Formula & Symmetry & Functional & Unit-cell volume (Z = 16) [Å³] \\
\hline
TiIrF₅ & Cmmm & r2SCAN+U+rVV10 & 1829 \\